DFT results

ordered Sb2Se0.5S2.5, sheet
functional: PBEsol
remark: doubtful: the cell and its end members may not have kept one structure
energy of mixing from Sb2S3 and Sb2Se3 as such sheets: 1.965 meV/atom